Computed values

At the DFT (PBEsol) level, ZnY4Se7 (Cm) shows a volume of the conventional unit cell (24 atoms) of 573.3 Å³ and a volume per atom of 23.89 Å³.
According to rev-vdW-DF2, mercury(II) cyanamide (HgCN₂) (#14) has a volume of the conventional unit cell (Z = 4) of 251.8 Å³.
At the EAM (force field) level, Au₅AgPt₂ (#139) shows a volume of the conventional unit cell of 260.8 Å³ and a number of atoms in the cell of 16.
According to DFT (r2SCAN), RaRbAs (#62) has a volume of the conventional unit cell of 500.0 Å³, a number of formula units Z of 4 and a volume per atom of 41.67 Å³.
According to DFT (PBE), Co2TaGe2 (Pbcm) has a volume of the conventional unit cell of 269.4 Å³ and a number of formula units Z of 4.
According to DFT (r2SCAN), ReCsF₆ (#148) has a volume of the conventional unit cell (hexagonal axes, 24 atoms) of 446.6 Å³.
According to HISS, Pd₃ZrSi₂ (#191) has a volume of the conventional unit cell (Z = 1) of 94.96 Å³ and a volume per atom of 15.83 Å³.
At the r2SCAN+rVV10 level, AuAgI₂ (#154) shows a volume of the conventional unit cell of 368.5 Å³ and a number of atoms in the cell of 12.
At the DFT (r2SCAN) level, hcp zinc shows a volume of the conventional unit cell of 28.71 Å³, a number of atoms in the cell of 2 and a volume per atom of 14.35 Å³.
At the LAK level, ZrGeO4 (I41/a) shows a volume of the conventional unit cell of 260.1 Å³ and a number of formula units Z of 4.
According to MACE-MPA-0 (machine-learned potential), Hf₄N₂AsS (#187) has a volume of the conventional unit cell of 119.5 Å³ and a number of atoms in the cell of 8.
At the DFT (PBE) level, TiMg₂B₆ (#191) shows a volume of the conventional unit cell (Z = 1) of 82.53 Å³.
According to DFT-LDA, Y2CuSi (Amm2) has a volume of the conventional unit cell (8 atoms) of 166.1 Å³ and a volume per atom of 20.76 Å³.
According to DFT (PBEsol), chalcopyrite copper gallium selenide has a volume of the conventional unit cell of 347.4 Å³, a number of atoms in the cell of 16 and a volume per atom of 21.71 Å³.
At the DFT (r2SCAN) level, Nb6Ir7Al16 (Fm-3m) shows a volume of the conventional unit cell of 1760 Å³ and a number of atoms in the cell of 116.
At the PET-OMAD-S (machine-learned potential) level, hafnium orthosilicate (HfSiO₄) (#166) shows a volume of the conventional unit cell (hexagonal axes, Z = 3) of 166.0 Å³.
At the hybrid DFT (HSE06) level, BiSrRb (#129) shows a volume of the conventional unit cell (Z = 2) of 289.5 Å³.
At the PET-OMAD-S (machine-learned potential) level, WTa₂B₆ (#166) shows a volume of the conventional unit cell (hexagonal axes) of 240.6 Å³, a number of atoms in the cell of 27 and a volume per atom of 8.912 Å³.
According to DFT (r2SCAN), Au2InGa2 (P63/mmc) has a volume of the conventional unit cell (Z = 2) of 201.6 Å³.
At the r2SCAN+U level, UK₂Br₅ (#62) shows a volume of the conventional unit cell (Z = 4) of 1053 Å³.
According to rev-vdW-DF2, ordered Mg₀.₅Cd₀.₅Te (#123) has a volume of the conventional unit cell of 109.2 Å³ and a number of atoms in the cell of 4.
At the DFT (r2SCAN) level, VTi₃N₅ (#8) shows a volume of the conventional unit cell (Z = 2) of 180.2 Å³.
According to DFT (r2SCAN), NaYMn2O6 (R32) has a volume of the conventional unit cell (hexagonal axes, Z = 3) of 301.2 Å³.
According to PET-OMat-S (machine-learned potential), Ga₄InSb₅ (#8) has a volume of the conventional unit cell of 624.9 Å³ and a number of formula units Z of 2.